Simulation summary

When WFeSi (F-43m) (at 600 K) is calculated with r2SCAN, the median phonon MFP for thermal transport is 58 nm, the median speed of heat-carrying phonons is 3.3 km s⁻¹ and the τ_median of heat-conducting phonons is 15 ps. We ran r2SCAN on LaRhIrO6 (P-31c) (at 600 K) and found that its median phonon MFP for thermal transport is 7.8 nm, its median speed of heat-carrying phonons is 2.2 km s⁻¹ and its τ_median of heat-conducting phonons is 4.0 ps.